Compound  Space group  Theory  Result
Sc4SnS2  Cmcm  r2SCAN meta-GGA  states at the Fermi level 0.61 per eV per atom
chalcopyrite CuAlSe2  I-42d  DFT-LDA  electron effective mass 0.12 m_e
Sc2Al  P63/mmc  r2SCAN meta-GGA  elastic constant (C11) 146 GPa; elastic constant (C12) 60.5 GPa; elastic constant (C13) 25.3 GPa; elastic constant (C33) 150 GPa; elastic constant (C44) 52.3 GPa
C16H24Br2N4O2S2  P-1  r²SCAN+rVV10  energy above hull 158 meV/atom; cohesive energy 4.49 eV/atom; density 1.77 g/cm³